Compound & Symmetry & Case & Theory & Result & measured \\
\hline
Y3MgPt12 & P4/mmm & - & r2SCAN & distance to the convex hull 7 meV per atom; cohesive energy of the solid 6.08 eV per atom; density of states at the Fermi energy 0.77 per eV per atom; bare Sommerfeld coefficient 29.1 mJ/(mol K²); mass density 16.37 g/cm3; formation enthalpy with spin-orbit coupling -0.901 eV per atom & - \\
Pd5Cu4 & I4/mmm & - & r2SCAN & distance to the convex hull 28 meV per atom; cohesive energy of the solid 4.09 eV per atom; density of states at the Fermi energy 0.61 per eV per atom; bare Sommerfeld coefficient 12.87 mJ/(mol K²); mass density 10.74 g/cm3 & - \\
AuTaTe5 & Cmcm & - & r2SCAN+rVV10 & distance to the convex hull 0.0 meV per atom; cohesive energy of the solid 3.76 eV per atom; density of states at the Fermi energy 0.29 per eV per atom; bare Sommerfeld coefficient 4.83 mJ/(mol K²); mass density 8.16 g/cm3; formation enthalpy with spin-orbit coupling -0.237 eV per atom & - \\
HfTi3 & P63/mmc & temperature: 300 & PET-OMAD, anharmonic (SCPH), at 300 K, on a structure that the potential relaxed and DFT didn't & SCPH atomic volume at room temperature using a machine learning interatomic potential 18.12 Å³ per atom; vibrational entropy at room temperature from SCPH with a machine-learning potential 138.4 J/(mol K) & - \\
BaAu5In & R-3m & - & r2SCAN & distance to the convex hull 9 meV per atom; cohesive energy of the solid 3.56 eV per atom; density of states at the Fermi energy 0.28 per eV per atom; bare Sommerfeld coefficient 4.62 mJ/(mol K²); mass density 13.34 g/cm3; formation enthalpy with spin-orbit coupling -0.476 eV per atom & - \\
Ag6SbO6 & P-31c & - & r2SCAN & distance to the convex hull 0.0 meV per atom; cohesive energy of the solid 3.37 eV per atom; density of states at the Fermi energy 0.34 per eV per atom; bare Sommerfeld coefficient 10.4 mJ/(mol K²); mass density 7.80 g/cm3; formation enthalpy with spin-orbit coupling -0.540 eV per atom & - \\
Ni2CuIn2 & P-3m1 & -1.5% equibiaxial strain in (0001) & PBEsol+DMFT & Sommerfeld coefficient 8.245 mJ/(mol K²) & - \\
Ga2AlP2N & Cm & - & PET-OMAD-S (machine-learned potential) & minimum optical phonon frequency ω_min at the Γ point (imaginary modes negative) 111.0 cm^-1; average linear thermal expansion coefficient at room temperature 4.349 ppm/°C; Gruneisen gamma at room temperature 0.649; C_p at room temperature 122.94 J/(mol K); entropy at 298.15 K 134.76 J/(mol K) & - \\
ordered Sn0.2Si0.8C & I-4 & - & PET-OMAD-S (machine-learned potential) & minimum optical phonon frequency ω_min at the Γ point (imaginary modes negative) 214.6 cm^-1; average linear thermal expansion coefficient at room temperature 2.816 ppm/°C; Gruneisen gamma at room temperature 0.759; C_p at room temperature 29.70 J/(mol K); entropy at 298.15 K 21.92 J/(mol K) & - \\
Na2YPaSe4 & P2/m & - & r2SCAN+rVV10 & distance to the convex hull 34 meV per atom; cohesive energy of the solid 4.76 eV per atom; density of states at the Fermi energy 0.25 per eV per atom; bare Sommerfeld coefficient 4.64 mJ/(mol K²); mass density 5.56 g/cm3; formation enthalpy with spin-orbit coupling -1.722 eV per atom & - \\
Y2ScAu & Imm2 & - & r2SCAN & distance to the convex hull 107 meV per atom; cohesive energy of the solid 4.37 eV per atom; density of states at the Fermi energy 0.83 per eV per atom; bare Sommerfeld coefficient 7.80 mJ/(mol K²); mass density 6.70 g/cm3; formation enthalpy with spin-orbit coupling -0.465 eV per atom & - \\
TiRhSi & Pnma & - & r2SCAN & phonon contribution to the entropy (T = 50 K) 4.2 J/(mol K); phonon contribution to the entropy (T = 100 K) 19.8 J/(mol K); phonon contribution to the entropy (T = 200 K) 52.5 J/(mol K); phonon contribution to the entropy (T = 298 K) 77.4 J/(mol K); phonon contribution to the entropy (T = 600 K) 126.3 J/(mol K); phonon contribution to the entropy (T = 1000 K) 163.8 J/(mol K) & - \\
La2Ru2In3 & P-1 & - & r2SCAN & distance to the convex hull 46 meV per atom; cohesive energy of the solid 4.41 eV per atom; density of states at the Fermi energy 0.33 per eV per atom; bare Sommerfeld coefficient 5.39 mJ/(mol K²); mass density 8.34 g/cm3 & - \\
LaCrOSe2 & C2/m & - & r2SCAN & distance to the convex hull 8 meV per atom; cohesive energy of the solid 5.22 eV per atom; density of states at the Fermi energy 0.07 per eV per atom; bare Sommerfeld coefficient 0.85 mJ/(mol K²); mass density 6.32 g/cm3 & - \\
WRuRhIr & Pmmm & - & r2SCAN & distance to the convex hull 57 meV per atom; cohesive energy of the solid 6.95 eV per atom; density of states at the Fermi energy 0.40 per eV per atom; bare Sommerfeld coefficient 3.76 mJ/(mol K²); mass density 16.97 g/cm3; formation enthalpy with spin-orbit coupling -0.238 eV per atom & - \\
LiNd2IrO6 & P21/c & - & r2SCAN & C_V at 50 K 35 J/(mol K); C_V at 100 K 83 J/(mol K); C_V at 200 K 159 J/(mol K); C_V at 298 K 197 J/(mol K); C_V at 600 K 234 J/(mol K); C_V at 1000 K 244 J/(mol K) & - \\
TaNi12Ga3 & P4/mmm & - & r2SCAN & distance to the convex hull 1 meV per atom; cohesive energy of the solid 4.83 eV per atom; density of states at the Fermi energy 0.50 per eV per atom; bare Sommerfeld coefficient 18.9 mJ/(mol K²); mass density 10.06 g/cm3; formation enthalpy with spin-orbit coupling -0.313 eV per atom & - \\
TiCuSn & P63/mmc & - & r2SCAN & distance to the convex hull 12 meV per atom; cohesive energy of the solid 4.18 eV per atom; density of states at the Fermi energy 0.36 per eV per atom; bare Sommerfeld coefficient 2.52 mJ/(mol K²); mass density 7.66 g/cm3; formation enthalpy with spin-orbit coupling -0.233 eV per atom & - \\
PtP2 & Pnnm & - & r2SCAN & phonon contribution to the entropy (T = 50 K) 3.3 J/(mol K); phonon contribution to the entropy (T = 100 K) 14.4 J/(mol K); phonon contribution to the entropy (T = 200 K) 40.8 J/(mol K); phonon contribution to the entropy (T = 298 K) 63.6 J/(mol K); phonon contribution to the entropy (T = 600 K) 110.7 J/(mol K); phonon contribution to the entropy (T = 1000 K) 147.6 J/(mol K) & - \\
Nb2RuPtSn2 & I-42d & - & r2SCAN & C_V at 50 K 37.8 J/(mol K); C_V at 100 K 93.6 J/(mol K); C_V at 200 K 131.4 J/(mol K); C_V at 298 K 141.0 J/(mol K); C_V at 600 K 147.6 J/(mol K); C_V at 1000 K 148.8 J/(mol K) & - \\
Ta4W3Mo4 & C2/m & - & r2SCAN & distance to the convex hull 76 meV per atom; cohesive energy of the solid 7.21 eV per atom; density of states at the Fermi energy 0.44 per eV per atom; bare Sommerfeld coefficient 11.3 mJ/(mol K²); mass density 15.23 g/cm3; formation enthalpy with spin-orbit coupling -0.100 eV per atom & - \\
WFe4Ru & F-43m & - & r2SCAN & distance to the convex hull 144 meV per atom; cohesive energy of the solid 5.35 eV per atom; density of states at the Fermi energy 1.03 per eV per atom; bare Sommerfeld coefficient 14.52 mJ/(mol K²); mass density 11.25 g/cm3; formation enthalpy with spin-orbit coupling 0.135 eV per atom & - \\
Cu5Si & P4/mmm & - & r2SCAN & distance to the convex hull 128 meV per atom; cohesive energy of the solid 3.96 eV per atom; density of states at the Fermi energy 0.27 per eV per atom; bare Sommerfeld coefficient 3.78 mJ/(mol K²); mass density 8.18 g/cm3 & Cu5Si (γ, β-Mn type, P4132): density = 7.94 g/cm³ \\
Sr3Zn2Sn4 & C2/m & - & r2SCAN & distance to the convex hull 38 meV per atom; cohesive energy of the solid 2.95 eV per atom; density of states at the Fermi energy 0.20 per eV per atom; bare Sommerfeld coefficient 4.23 mJ/(mol K²); mass density 5.65 g/cm3; formation enthalpy with spin-orbit coupling -0.577 eV per atom & - \\
Ba4NiAgO8 & Cmmm & uniaxially strained by -1% along [100] & PBEsol+DMFT & Sommerfeld coefficient 3.81 mJ/(mol K²) & - \\
Th7Ir3 & P63mc & - & r2SCAN & distance to the convex hull 0.0 meV per atom; cohesive energy of the solid 7.00 eV per atom; density of states at the Fermi energy 1.06 per eV per atom; bare Sommerfeld coefficient 24.9 mJ/(mol K²); mass density 13.18 g/cm3; formation enthalpy with spin-orbit coupling -0.715 eV per atom & - \\
ScHfFeRu & F-43m & - & r2SCAN & distance to the convex hull 154 meV per atom; cohesive energy of the solid 5.69 eV per atom; density of states at the Fermi energy 0.64 per eV per atom; bare Sommerfeld coefficient 6.04 mJ/(mol K²); mass density 9.88 g/cm3; formation enthalpy with spin-orbit coupling -0.357 eV per atom & - \\
Ba2AlGe & Amm2 & - & r2SCAN & distance to the convex hull 45 meV per atom; cohesive energy of the solid 3.39 eV per atom; density of states at the Fermi energy 0.33 per eV per atom; bare Sommerfeld coefficient 3.08 mJ/(mol K²); mass density 4.41 g/cm3 & - \\
FeB-type TiSi & Pnma & +1.5% shear strain between [010] and [001] & PBEsol+DMFT & Sommerfeld coefficient 1.336 mJ/(mol K²) & - \\
Hf2AlN MAX phase & P63/mmc & - & r2SCAN+rVV10, quasi-harmonic to first order, at constant pressure, with the electrons' part, if any & constant-pressure heat capacity C_p at room temperature computed with the r2SCAN functional 87.2 J/(mol K) & - \\
Mo2BC & Cmcm & - & r2SCAN & phonon contribution to the entropy (T = 50 K) 3.6 J/(mol K); phonon contribution to the entropy (T = 100 K) 16.4 J/(mol K); phonon contribution to the entropy (T = 200 K) 45.6 J/(mol K); phonon contribution to the entropy (T = 298 K) 71.6 J/(mol K); phonon contribution to the entropy (T = 600 K) 130.0 J/(mol K); phonon contribution to the entropy (T = 1000 K) 178.0 J/(mol K) & - \\
SrCu4Si2 & Cmmm & - & r2SCAN & distance to the convex hull 53 meV per atom; cohesive energy of the solid 4.05 eV per atom; density of states at the Fermi energy 0.35 per eV per atom; bare Sommerfeld coefficient 5.81 mJ/(mol K²); mass density 6.02 g/cm3 & - \\